Computed values

crystal & symmetry & theory & remark & result \\
\hline
Ba1 O6 Pb1 Ti2 & P4mm & HSE06 hybrid DFT & - & conventional cell volume (10 atoms) 129.1 Å³; volume per atom 12.91 Å³ \\
Al2Te5 & C2/m & r2SCAN+rVV10 & - & conventional cell volume (14 atoms) 454.9 Å³ \\
Au1 Cu1 Ir4 Zn6 & C2/m & vdW-DF-C09 & - & unit cell volume (24 atoms) 327.6 Å³; volume per atom 13.65 Å³ \\
Cl1 N1 Pd2 & P4$_{2}$ & SevenNet-l3i5 (machine-learned potential) & - & unit cell volume (16 atoms) 321.8 Å³; volume per atom 20.11 Å³ \\
C5 Y3 & P4/mmm & r2SCAN meta-GGA & - & unit cell volume (8 atoms) 119.7 Å³ \\
Cd5 S3 Se2 & I$\bar{4}$m2 & Stillinger-Weber (force field) & - & unit cell volume 519.0 Å³; number of formula units Z 2 \\
cubic aluminum phosphide & - & RPBE & - & volume of the conventional unit cell 169.9 Å³; number of formula units Z 4 \\
KIrF6 & R-3m & r2SCAN meta-GGA & - & conventional cell volume (hexagonal axes) 360.4 Å³; number of atoms in the cell 24; volume per atom 15.02 Å³ \\
Ga1 O1 Sc3 & Pm$\bar{3}$m & r2SCAN+rVV10 & - & unit cell volume 80.90 Å³; number of formula units Z 1 \\
NaAu2PO4 & I-42m & GGA-PBEsol & - & unit cell volume (16 atoms) 212.7 Å³; volume per atom 13.29 Å³ \\
Hg6SSe5 & P3m1 & GGA-PBEsol & - & unit cell volume 341.4 Å³; number of atoms in the cell 12; volume per atom 28.45 Å³ \\
Au1 Ba6 Ir1 & C2/m & r2SCAN+rVV10 & - & volume of the conventional unit cell (Z = 2) 797.4 Å³ \\
As1 Cd1 Cl1 O2 & P1 & HSE06+D3 & - & unit cell volume 176.2 Å³; number of formula units Z 2 \\
Ni2 Sn2 Ti1 Zr1 & P$\bar{4}$m2 & GGA-PBE & - & conventional cell volume 110.7 Å³; number of atoms in the cell 6 \\
Ca6NiPd2In3 & Cmmm & GGA-PBEsol & - & unit cell volume 569.0 Å³; number of formula units Z 2; volume per atom 23.71 Å³ \\
Ba1 O3 Pb1 Pt1 & C2/m & MACE-MPA-0 (machine-learned potential) & - & conventional cell volume 422.4 Å³; number of atoms in the cell 24 \\
Ba1 Mg2 O8 P2 & P$\bar{3}$ & GGA-PBEsol & - & unit cell volume 197.9 Å³; number of atoms in the cell 13 \\
Zr2Al & Amm2 & HISS & - & volume of the conventional unit cell (Z = 4) 253.9 Å³ \\
tungsten dichloride dioxide (WO$_{2}$Cl$_{2}$) & Cc & r2SCAN+rVV10 & - & unit-cell volume (20 atoms) 412.4 Å³; volume per atom 20.62 Å³ \\
Ba2 Fe1 Ni3 P8 & P$\bar{4}$m2 & GGA-PBEsol & - & volume of the unit cell (14 atoms) 239.8 Å³ \\
As4 B2 In3 Sb1 & Imm2 & r2SCAN meta-GGA & - & unit cell volume 461.3 Å³; number of formula units Z 2 \\
Ag3 Hf1 & Pmmn & r2SCAN meta-GGA & - & volume of the unit cell (8 atoms) 143.3 Å³ \\
potassium hexafluoroplatinate(V) (KPtF$_{6}$) & R$\bar{3}$ & SevenNet-l3i5 (machine-learned potential) & - & unit cell volume (hexagonal axes) 369.5 Å³; number of atoms in the cell 24 \\
germanium diselenide (GeSe$_{2}$) & Ibam & r2SCAN+rVV10 & - & volume of the unit cell 349.2 Å³; number of formula units Z 4 \\
Ga3 Ge2 Mg3 Pt1 & P$\bar{6}$2m & r2SCAN meta-GGA & - & unit cell volume (9 atoms) 158.0 Å³; volume per atom 17.56 Å³ \\
InScN2 & P4/mmm & revPBE & - & unit cell volume 50.55 Å³; number of atoms in the cell 4; volume per atom 12.64 Å³ \\
chromium diarsenide (CrAs$_{2}$) & P6$_{3}$/mmc & MACE-MPA-0 (machine-learned potential) & doubtful: it relaxed to a cell whose proportions differ from the given one's by over 8% & conventional cell volume 99.05 Å³; number of formula units Z 2; volume per atom 16.51 Å³ \\
Fe13 Ge3 & Pm$\bar{3}$m & r2SCAN meta-GGA & doubtful & conventional cell volume 192.3 Å³; number of atoms in the cell 16 \\
Hf6RuSn2 & P-62m & r2SCAN meta-GGA & - & cell volume 189.7 Å³; number of atoms in the cell 9 \\
Au1 Ga1 Hg2 S4 & I$\bar{4}$2m & r2SCAN meta-GGA & - & volume of the conventional unit cell (16 atoms) 376.4 Å³ \\
MgZnAl2 & I4/mmm & r2SCAN meta-GGA & - & conventional cell volume 136.2 Å³; number of formula units Z 2 \\
Cu1 Mn1 Si4 V10 & I$\bar{4}$2m & r2SCAN meta-GGA & - & cell volume 400.5 Å³; number of formula units Z 2; volume per atom 12.52 Å³ \\